When C2 Hf1 S2 Sc3 (P3m1, No. 156) is calculated with DFT-r2SCAN, the energy above hull (E_hull) is 61 meV per atom, the atomisation energy per atom is 6.49 eV per atom, the DOS(EF) is 0.26 per eV per atom, the γ_band is 4.96 mJ/(mol K²), the D_calc is 5.48 g/cc and the ΔEf with SOC is -1.542 eV per atom.